We ran r²SCAN with HSE06 band edges on O on F's site in K2GeF6 in P-3m1 (in the growth that favours it most) and found that its formation energy with Fermi level at valence band top (charge 0) is 1.75 eV and its formation energy with Fermi level at valence band top (charge -1) is 6.56 eV.
We ran r²SCAN with HSE06 band edges on hydrogen at an interstitial site (H$_\text{i}$) in orthorhombic yttrium scandate (YScO$_3$) in Pnma (at the chemical potential limit most favorable to the defect) (remark: further charges may be stable) and found that its formation energy with Fermi level at valence band top (charge +1) is -1.75 eV and its formation energy with Fermi level at valence band top (charge -1) is 6.32 eV.
We ran r²SCAN with HSE06 band edges on interstitial Hf in Li2HfO3 in C2/c (in the growth that favours it most) (remark: further charges may be stable) and found that its formation energy with Fermi level at valence band top (charge -2) is 16.68 eV.
We ran r²SCAN+rVV10 with HSE06 band edges on bismuth incorporated on the lead sublattice (BiPb) in rock-salt lead selenide in Fm$\bar{3}$m (at the chemical potential limit most favorable to the defect) (remark: further charges may be stable) and found that its formation energy with Fermi level at valence band top (charge +1) is -0.38 eV and its formation energy with Fermi level at valence band top (charge 0) is 0.34 eV.
When a gallium-on-praseodymium antisite (GaPr) in cuspidine-type Ga$_2$Pr$_4$O$_9$ (crystallographic site 4e at (0.17, 0.62, 0.57), synthesis conditions most favoring the defect) is calculated with r²SCAN with HSE06 band edges, the formation energy with Fermi level at valence band top (charge +2) is -0.24 eV, the formation energy with Fermi level at valence band top (charge 0) is 1.97 eV, the formation energy with Fermi level at valence band top (charge -1) is 6.45 eV and the formation energy with Fermi level at valence band top (charge -2) is 10.36 eV.
When a native copper interstitial (Cu$_\text{i}$) in delafossite copper aluminum oxide in R$\bar{3}$m (at the chemical potential limit most favorable to the defect) is calculated with r²SCAN with HSE06 band edges, the formation energy with Fermi level at valence band top (charge +1) is 1.89 eV.
When Sr on Ag's site in AgTaO3 in R-3c (in equilibrium with the phases into which the crystal would decompose) is calculated with r²SCAN with HSE06 band edges (remark: further charges may be stable), the formation energy with Fermi level at valence band top (charge +1) is -1.10 eV and the formation energy with Fermi level at valence band top (charge 0) is 2.27 eV.
When N on B's site in Li3BN2 in P21/c (in the growth that favours it most) is calculated with r²SCAN with HSE06 band edges, the formation energy with Fermi level at valence band top (charge -4) is 18.08 eV.
We ran r²SCAN with HSE06 band edges on samarium incorporated on the titanium sublattice (SmTi) in titanium dioxide-II (at the chemical potential limit most favorable to the defect) and found that its formation energy with Fermi level at valence band top (charge +1) is 3.55 eV and its formation energy with Fermi level at valence band top (charge -1) is 4.08 eV.
We ran r²SCAN with HSE06 band edges on nitrogen incorporated on the oxygen sublattice (NO) in monoclinic Bi$_2$P$_4$O$_{13}$ in C2/c (crystallographic site 4e at (0, 0.27, 0.25), synthesis conditions most favoring the defect) and found that its formation energy with Fermi level at valence band top (charge +1) is 1.57 eV, its formation energy with Fermi level at valence band top (charge 0) is 2.36 eV and its formation energy with Fermi level at valence band top (charge -1) is 4.31 eV.
We ran r²SCAN with HSE06 band edges on interstitial P in GaAl4P5 in Imm2 (in the growth that favours it most) and found that its formation energy with Fermi level at valence band top (charge +3) is 2.39 eV, its formation energy with Fermi level at valence band top (charge +2) is 2.43 eV, its formation energy with Fermi level at valence band top (charge +1) is 2.38 eV, its formation energy with Fermi level at valence band top (charge 0) is 3.65 eV and its formation energy with Fermi level at valence band top (charge -1) is 4.98 eV.
We ran r²SCAN with HSE06 band edges on a native potassium interstitial (K$_\text{i}$) in cubic K$_3$P$_6$N$_{11}$ in P4$_1$32 (in equilibrium with the host's decomposition products) and found that its formation energy with Fermi level at valence band top (charge 0) is 3.61 eV and its formation energy with Fermi level at valence band top (charge -1) is 9.57 eV.
We ran r²SCAN with HSE06 band edges on a mercury-on-silver antisite (HgAg) in tetragonal AlHg$_2$AgS$_4$ in I$\bar{4}$2m (at the chemical potential limit most favorable to the defect) and found that its formation energy with Fermi level at valence band top (charge +1) is -1.13 eV and its formation energy with Fermi level at valence band top (charge 0) is 0.43 eV.
When a calcium-on-aluminum antisite (CaAl) in monoclinic Al$_2$Ca$_3$As$_4$ in C2/c (at the chemical potential limit most favorable to the defect) is calculated with r²SCAN with HSE06 band edges, the formation energy with Fermi level at valence band top (charge 0) is 1.78 eV and the formation energy with Fermi level at valence band top (charge -1) is 1.80 eV.
We ran r²SCAN with HSE06 band edges on aluminum incorporated on the hafnium sublattice (AlHf) in alpha-NaFeO2-type HfSrN$_2$ (at the chemical potential limit most favorable to the defect) and found that its formation energy with Fermi level at valence band top (charge +3) is 1.96 eV, its formation energy with Fermi level at valence band top (charge +2) is 2.57 eV, its formation energy with Fermi level at valence band top (charge +1) is 3.70 eV and its formation energy with Fermi level at valence band top (charge -1) is 3.65 eV.
When a missing antimony atom (VSb) in tetragonal ScGeSbO$_6$ in P4$_2$nm (at the chemical potential limit most favorable to the defect) is calculated with r²SCAN with HSE06 band edges, the formation energy with Fermi level at valence band top (charge -5) is 19.53 eV.
We ran r²SCAN with HSE06 band edges on hydrogen at an interstitial site (H$_\text{i}$) in orthorhombic In$_2$GeS$_4$ in Pnma (at the chemical potential limit most favorable to the defect) and found that its formation energy with Fermi level at valence band top (charge +1) is 0.54 eV and its formation energy with Fermi level at valence band top (charge -1) is 2.71 eV.
We ran r²SCAN with HSE06 band edges on a missing gallium atom (VGa) in tetragonal AlGaP$_2$ in P$\bar{4}$m2 (at the chemical potential limit most favorable to the defect) (remark: further charges may be stable) and found that its formation energy with Fermi level at valence band top (charge +3) is 1.50 eV, its formation energy with Fermi level at valence band top (charge +2) is 2.11 eV, its formation energy with Fermi level at valence band top (charge +1) is 2.59 eV, its formation energy with Fermi level at valence band top (charge 0) is 3.82 eV, its formation energy with Fermi level at valence band top (charge -1) is 4.57 eV and its formation energy with Fermi level at valence band top (charge -2) is 5.80 eV.
We ran r²SCAN with HSE06 band edges on fluorine incorporated on the sulfur sublattice (FS) in orthorhombic HgMg$_3$S$_4$ in Pmn2$_1$ (2a site (0, 0.18, 0.63), most favorable growth conditions for the defect) and found that its formation energy with Fermi level at valence band top (charge +1) is -0.42 eV and its formation energy with Fermi level at valence band top (charge -1) is 4.18 eV.
We ran r²SCAN+rVV10 with HSE06 band edges on fluorine incorporated on the selenium sublattice (FSe) in rhombohedral In$_2$Zn$_3$Se$_6$ in R3 (9b lattice site, (x, y, z) = (0.04, 0.37, 0.46), growth limit where this defect forms most easily) and found that its formation energy with Fermi level at valence band top (charge +1) is 0.08 eV and its formation energy with Fermi level at valence band top (charge -1) is 2.41 eV.
When chlorine incorporated on the oxygen sublattice (ClO) in wolframite-type magnesium molybdate (Wyckoff position 4g (0.28, 0.39, 0.06), chemical potential limit giving the lowest defect formation energy) is calculated with r²SCAN with HSE06 band edges (remark: further charges may be stable), the formation energy with Fermi level at valence band top (charge +1) is -1.32 eV and the formation energy with Fermi level at valence band top (charge 0) is 1.73 eV.
We ran r²SCAN with HSE06 band edges on a selenium-on-gallium antisite (SeGa) in chalcopyrite silver gallium selenide in I$\bar{4}$2d (at the chemical potential limit most favorable to the defect) and found that its formation energy with Fermi level at valence band top (charge +1) is 1.12 eV, its formation energy with Fermi level at valence band top (charge 0) is 1.62 eV and its formation energy with Fermi level at valence band top (charge -1) is 2.42 eV.
We ran r²SCAN with HSE06 band edges on aluminum incorporated on the germanium sublattice (AlGe) in ilmenite-type magnesium metagermanate (at the chemical potential limit most favorable to the defect) (remark: further charges may be stable) and found that its formation energy with Fermi level at valence band top (charge 0) is 1.83 eV and its formation energy with Fermi level at valence band top (charge -1) is 3.51 eV.
We ran r²SCAN+rVV10 with HSE06 band edges on interstitial H in Rb2PtCl6 in Fm-3m (in the growth that favours it most) and found that its formation energy with Fermi level at valence band top (charge +1) is -0.39 eV, its formation energy with Fermi level at valence band top (charge 0) is 0.98 eV and its formation energy with Fermi level at valence band top (charge -1) is 3.85 eV.
When a sulfur-on-tungsten antisite (SW) in orthorhombic MoWS$_4$ in Cmm2 (at the chemical potential limit most favorable to the defect) is calculated with r²SCAN+rVV10 with HSE06 band edges, the formation energy with Fermi level at valence band top (charge +1) is 3.40 eV, the formation energy with Fermi level at valence band top (charge 0) is 3.08 eV, the formation energy with Fermi level at valence band top (charge -1) is 3.83 eV, the formation energy with Fermi level at valence band top (charge -2) is 5.16 eV and the formation energy with Fermi level at valence band top (charge -3) is 7.16 eV.
When a zinc-on-gallium antisite (ZnGa) in orthorhombic zinc gallate (ZnGa$_2$O$_4$) in Imma (crystallographic site 4e at (0, 0.25, 0.63), synthesis conditions most favoring the defect) is calculated with r²SCAN with HSE06 band edges (remark: further charges may be stable), the formation energy with Fermi level at valence band top (charge 0) is 1.43 eV and the formation energy with Fermi level at valence band top (charge -1) is 2.30 eV.
When Si on Al's site in Y4Al2O9 in P21/c (site 4e at 0.22 0.18 0.63, in the growth that favours it most) is calculated with r²SCAN with HSE06 band edges (remark: further charges may be stable), the formation energy with Fermi level at valence band top (charge +1) is -4.46 eV.
When In on Cd's site in CdSiP2 in I-42d (in the growth that favours it most) is calculated with r²SCAN with HSE06 band edges, the formation energy with Fermi level at valence band top (charge +1) is -1.00 eV and the formation energy with Fermi level at valence band top (charge 0) is 0.98 eV.
We ran r²SCAN with HSE06 band edges on zinc at an interstitial site (Zn$_\text{i}$) in B-tantalum pentoxide in C2/c (at the chemical potential limit most favorable to the defect) (remark: further charges may be stable) and found that its formation energy with Fermi level at valence band top (charge +2) is -6.29 eV.
We ran r²SCAN+rVV10 with HSE06 band edges on Se vacancy in Mg2P2Se6 in R-3 (in the growth that favours it most) (remark: further charges may be stable) and found that its formation energy with Fermi level at valence band top (charge 0) is 1.01 eV.
When a missing potassium atom (VK) in hexagonal AuK$_5$P$_2$ in P6$_3$/mmc (Wyckoff position 4f (1/3, 2/3, 0.05), most favorable growth conditions for the defect) is calculated with r²SCAN+rVV10 with HSE06 band edges (remark: further charges may be stable), the formation energy with Fermi level at valence band top (charge -1) is 1.10 eV.
We ran r²SCAN with HSE06 band edges on a missing zinc atom (VZn) in rhombohedral PdZnSr$_3$O$_6$ in R$\bar{3}$c (at the chemical potential limit most favorable to the defect) and found that its formation energy with Fermi level at valence band top (charge +2) is 3.26 eV, its formation energy with Fermi level at valence band top (charge +1) is 2.86 eV, its formation energy with Fermi level at valence band top (charge -1) is 3.85 eV and its formation energy with Fermi level at valence band top (charge -2) is 5.33 eV.